Simulation summary

ordered Ba0.5Sr0.5FeO3 (space group #225) by HSE06 -> volume of the unit cell 470.9 Å³, number of atoms in the cell 40, volume per atom 11.77 Å³
Ta4Nb7Mo (space group #139) by PBEsol -> cell volume (24 atoms) 416.1 Å³, volume per atom 17.34 Å³
ellisite (Tl3AsS3) (space group R3m) by r²SCAN -> conventional cell volume (hexagonal axes) 579.4 Å³, number of atoms in the cell 21
ordered Cd0.5Hg0.5Te (space group #156) by PET-OMAD-S (machine-learned potential) -> unit-cell volume (4 atoms) 137.7 Å³
1T-titanium disulphide by vdW-DF2 -> volume of the conventional unit cell (3 atoms) 64.05 Å³, volume per atom 21.35 Å³
InGa3O6 (space group #146) by SevenNet-l3i5 (machine-learned potential) -> unit cell volume (hexagonal axes) 324.3 Å³, number of formula units Z 3
SrGeSeO6 (space group P312) by r2SCAN+D3(BJ)-ATM -> unit cell volume (9 atoms) 112.5 Å³
CuAl2-type iron distannide by PET-OMat-S (machine-learned potential) -> unit-cell volume (12 atoms) 230.4 Å³, volume per atom 19.20 Å³
Mg2Pd8Zn (space group #123) by r²SCAN -> unit cell volume 170.7 Å³, number of formula units Z 1, volume per atom 15.52 Å³
Cr2TiO5 (space group #15) by r²SCAN -> volume of the conventional unit cell 323.5 Å³, number of formula units Z 4, volume per atom 10.11 Å³
Ag2Cr2MnO7 (space group #113) by PBE+U -> unit cell volume (24 atoms) 372.2 Å³, volume per atom 15.51 Å³
BaFBr (space group #62) by HSE06 -> volume of the unit cell 385.8 Å³, number of atoms in the cell 12